DFT results

## cubic TaC, at p = 10 GPa
PBE results
density of states N(E) averaged over approximately EF ± 0.2 eV: 0.301 states/eV per atom
mean magnitude of the group velocity on the Fermi surface: 9.956 10⁵ m/s

## Cs2Pt (P63/mmc)
r²SCAN, of the electrons alone, at long wavelengths results
optical index n: 2.496
linear birefringence: 0.120

## MoMg3Li5O8F (P1, no. 1)
r²SCAN results
crystal density: 3.63 g/cm^3
atomization energy per atom: 4.90 eV atom⁻¹

## VMoC2 (R3m, no. 160)
PBEsol results
remark: without LO-TO splitting
ω_max(Γ): 648 cm-1

## HfK2Cl6 (I4/m, no. 87)
r²SCAN+rVV10 results
crystal density: 3.23 g/cm^3
decomposition energy (negative if stable): -100 meV/atom
atomization energy per atom: 4.14 eV atom⁻¹

## B2 CoAl (Pm-3m), +1% uniaxial strain along [001]
SevenNet-l3i5 (machine-learned potential) results
atomic volume: 12 Å³/atom

## NbMnCl6 (P312, no. 149), double counting: following, kelvin: 600
PBEsol+DMFT at 600 K, paramagnetic results
paramagnetic DFT+DMFT gap: 0.0 eV
largest dynamically screened local magnetic moment along a single axis in the paramagnetic phase (DMFT): 4.8 Bohr magnetons
maximum DMFT instantaneous local moment √⟨m_z²⟩: 4.85 Bohr magnetons

## Ga4Cu3AsSe6 (R3, no. 146)
r²SCAN results
ΔEf: -0.6 eV atom⁻¹

## AgBr8 (C2/m, no. 12)
vdW-DF3-opt2 results
crystal density: 4.67 g/cm^3
decomposition energy (negative if stable): 15 meV/atom
DOS(EF): 0.37 per eV per atom

## (C2H6O)(Cl2) (P2/c, no. 13)
r²SCAN+D4, harmonic results
lowest optical phonon frequency ω_opt(Γ) in r2SCAN (< 0 if imaginary): -28 cm-1
r2SCAN frequency of the highest-lying Γ phonon before the LO-TO correction: 3155 cm-1
minimum r2SCAN phonon frequency at cell-doubling zone-boundary points (negative if imaginary): -38 cm-1
softest unstable phonon frequency calculated with the r2SCAN functional (negative, or 0 if there is none): -38 cm-1
highest phonon frequency calculated with r2SCAN: 3156 cm-1

## Be2Sc2P3 (R-3m, no. 166)
r²SCAN results
net magnetization: 0.0 μ_B/atom

## BeH2B2O5 (P1, no. 1)
r²SCAN0 results
ΔEf: -2.2 eV atom⁻¹

## Ti2CsO3F3 (F-43m, no. 216)
HSE06 results
calculated direct band gap: 5.54 eV
crystal density: 4.06 g/cm^3
decomposition energy (negative if stable): 11 meV/atom

## Ga3Cu4Nb6 (P212121, no. 19)
r²SCAN results
atomic volume: 15 Å³/atom

## Nb3AcK2O9 (P4/mmm, no. 123)
PBEsol results
300 K nanowire resistivity for a square cross section 8 nm on a side: 34.3 μΩ·cm

## KInZrS4 (P21/m)
PBE results
crystal density: 3.22 g/cm^3
decomposition energy (negative if stable): 8 meV/atom
atomization energy per atom: 4.30 eV atom⁻¹